Within DFT (r2SCAN), MgZrPtAu (F-43m) is found to have a permittivity at 633 nm (ε1) of -3.6 and a permittivity at 633 nm (ε2) of 9.1.

Within DFT (r2SCAN), NbWAl6 (P4/mmm) is found to have a permittivity at 633 nm (ε1) of 22 and a permittivity at 633 nm (ε2) of 25.

Within DFT (r2SCAN), Al₅MgSc₆ (Cmmm) is found to have a permittivity at 633 nm (ε1) of -2.4 and a permittivity at 633 nm (ε2) of 30.

Within DFT (r2SCAN), Mg₁₄YLa (P6̄m2) is found to have a permittivity at 633 nm (ε1) of -20 and a permittivity at 633 nm (ε2) of 15.

Zn₄Au₃Cu (R3̄m) was studied in DFT (r2SCAN), where its permittivity at 633 nm (ε1) equals -11 and its permittivity at 633 nm (ε2) equals 6.7.

Within DFT (r2SCAN), CsCl-type osmium monosilicide is found to have a permittivity at 633 nm (ε1) of 8.7 and a permittivity at 633 nm (ε2) of 4.0.

Within DFT (r2SCAN), GaZnAg₂Ca₄ (R3̄m) is found to have a permittivity at 633 nm (ε1) of -5.0 and a permittivity at 633 nm (ε2) of 3.9.

YLaSr₂S₄ (P2/m) was studied in r²SCAN+rVV10, where its permittivity at 633 nm (ε1) equals 0.10 and its permittivity at 633 nm (ε2) equals 1.3.